First-principles data

At the the learned potential PET-MAD (at r2SCAN+rVV10's structures) level, NaBaBi (space group P-62m) shows an E_f (MLIP) of -0.997 eV per atom, a machine-learned force field energy relative to decomposition products of other compositions of -82 meV atom⁻¹ and a MLIP pressure at the DFT cell of 0.4 GPa.

At the PBEsol+DMFT at 600 K with a fixed double counting, paramagnetic level, Fe4NiP (space group P-3m1) (double counting: fixed, kelvin: 600) shows a PM-state E_gap (DMFT) of 0.0 eV, a maximum persistent local moment μ_loc (one Cartesian component, paramagnetic DMFT) of 2.4 μB and a maximum DMFT instantaneous local moment √⟨m_z²⟩ of 2.63 μB.

According to r2SCAN meta-GGA, Mg₂Ni₃Si Laves phase has a magnetic moment per atom of 0.00 μ_B/atom.

According to r2SCAN meta-GGA, trigonal TaVH₄ (space group P3m1, no. 156) has an E_f of -0.15 eV per atom.

At the HSE06+D3 level, monoclinic InTeI (space group P2₁/c, no. 14) shows an E_f of -0.48 eV per atom.

At the r2SCAN, from the Fermi surface level, ScNi4Be8 (space group I4/mmm) shows a mean plasma frequency of 5.25 eV.

At the GGA-PBE level, EuNi5P3 (space group Cmcm) shows a rigidity modulus of 69.4 GPa and a tensile modulus of 180 GPa.

According to r2SCAN+U+rVV10, FeCrO4Br (space group Imm2) has a maximum magnetic moment on an individual atom of 3.81 μB, a magnetization of 0.00 T and an energy by which FM order is favored over the best competing order of -17 meV per magnetic atom.

According to Boltzmann equation in r2SCAN, monoclinic Ra₂LaTaO₆ (space group C2/m, no. 12) (temperature: 300) has an avg. lattice thermal conductivity (LTC) at 300 K with the r2SCAN meta-GGA of 1.13 W/(m K).

According to r2SCAN meta-GGA, monoclinic Bi₂Hg₃Se₂Cl₈ (space group C2/m, no. 12) has a high-frequency relative permittivity of 4.74, a lowest optical phonon frequency ω_opt(Γ) of 25 cm^-1, a highest optical phonon frequency for q → 0 including the nonanalytic term of 277 cm^-1 and an average frequency ω_avg of the polar lattice vibrations of 54 cm^-1.

At the r2SCAN meta-GGA level, cubic SrPt (space group Pm-3m, no. 221) shows a theoretical energy band gap of 0.00 eV.

At the r2SCAN meta-GGA level, tetragonal monocalcium aluminate (space group I-4, no. 82) shows a magnetic moment per atom of 0.00 μ_B/atom.